First-principles data

crystal; symmetry; theory; remark; result
LiPdH; P4₂/mmc, No. 131; PBEsol; -; cell volume V (6 atoms) 62.76 Å³
sodium hydride; R3m, No. 160; TPSS; -; cell volume V (hexagonal axes, 12 atoms) 168.1 Å³
Cd₂TeSe; Cmmm, No. 65; HSE06; -; cell volume V (16 atoms) 539.8 Å³
AlB2-type LuB2; P6/mmm; r2SCAN+rVV10; -; cell volume V (3 atoms) 33.12 Å³
Ho₂(CO₃)₃; I2₁3, No. 199; r²SCAN; -; "cell volume V 744.2 Å³; number of atoms in the cell 56"
titanium; P6/mmm, No. 191; PBE; -; cell volume V (3 atoms) 51.18 Å³
InB3N2P2; Imm2; GFN1-xTB (tight binding); doubtful: it relaxed to a cell whose proportions differ from the given one's by over 8%; cell volume V (16 atoms) 211.6 Å³
TeOF₂; P4₁, No. 76; r2SCAN+rVV10; -; cell volume V (16 atoms) 234.7 Å³
CuTeAsSe; R3m; r²SCAN; -; "cell volume V (hexagonal axes) 310.3 Å³; number of formula units Z 3"
Rb₂Pm₂US₆; C2/m, No. 12; r2SCAN+rVV10; -; cell volume V (Z = 2) 675.0 Å³
Sr₂HfTiO₆; Fm3̄m, No. 225; PBEsol; -; cell volume V (40 atoms) 509.7 Å³
NaSrWReO₈; I4̄, No. 82; HSE06; -; cell volume V (Z = 2) 351.6 Å³